Simulation summary

cubic Y4Ir7Ge6 in Im-3m, cubic | DFT-r2SCAN | unit cell volume (34 atoms): 584.1 Å³ | volume per atom: 17.18 Å³